Task: estimate the DFT (r2SCAN) result for monoclinic ordered PbGe0.5Si0.5 in C2/m, monoclinic.
Answer: cell volume V 490.7 Å³ and number of atoms in the cell 16

Q: What does r2SCAN+rVV10 give for cubic PdBiSb in F-43m, cubic?
A: The unit-cell volume (12 atoms) is 296.5 Å³.

Task: estimate the DFT (r2SCAN) result for rhombohedral Sc5Hf3N8 in R-3m, rhombohedral.
Answer: unit-cell volume (hexagonal axes) 548.6 Å³ and number of atoms in the cell 48

Q: What does DFT (r2SCAN) give for β-BeO?
A: The cell volume (Z = 4) is 57.12 Å³.

Q: What does DFT (r2SCAN) give for MgZnSiGeO6 in R3?
A: The unit cell volume (hexagonal axes, 30 atoms) is 279.1 Å³ and the volume per atom is 9.303 Å³.

Task: estimate the PET-OMat-S (machine-learned potential) result for tetragonal AgYS2 in I41/amd, tetragonal.
Answer: unit cell volume (Z = 4) 357.7 Å³

Task: estimate the PET-OMAD-S (machine-learned potential) result for monoclinic Ba2PdPH in P21/m, monoclinic.
Answer: unit cell volume 248.3 Å³, number of atoms in the cell 10 and volume per atom 24.83 Å³

Task: estimate the HSE06+D3(BJ) result for SnPt2S2Se4 in C2.
Answer: unit cell volume 382.2 Å³ and number of atoms in the cell 18

Task: estimate the DFT (r2SCAN) result for trigonal CaFe2I8 in P-3m1, trigonal.
Answer: unit cell volume (Z = 1) 465.5 Å³

Task: estimate the CHGNet 0.3.0+D3(BJ) (machine-learned potential) result for cubic BeCl2 in Fm-3m, cubic.
Answer: unit-cell volume 188.5 Å³ and number of atoms in the cell 12

Q: What does r2SCAN+U+rVV10 give for K3Na3MnCl8 in R-3m?
A: The cell volume V (hexagonal axes) is 1194 Å³ and the number of formula units Z is 3.

Task: estimate the MACE-MPA-0 (machine-learned potential) result for cubic In2MnCuF6 in Fm-3m, cubic.
Answer: volume of the unit cell (40 atoms) 617.7 Å³

Q: What does revPBE+D3 give for LiIO3 in P63?
A: The unit-cell volume (Z = 2) is 130.4 Å³ and the volume per atom is 13.04 Å³.

Task: estimate the SG4 result for orthorhombic MgCdHgS3 in C2221, orthorhombic.
Answer: volume of the conventional unit cell (Z = 4) 579.8 Å³

Task: estimate the r2SCAN+U result for monoclinic MgCo4F10 in C2, monoclinic.
Answer: volume of the conventional unit cell 341.1 Å³ and number of atoms in the cell 30

Q: What does DFT (LDA) give for cubic Cd3Sn in Pm-3m, cubic?
A: The unit cell volume is 87.78 Å³, the number of atoms in the cell is 4 and the volume per atom is 21.94 Å³.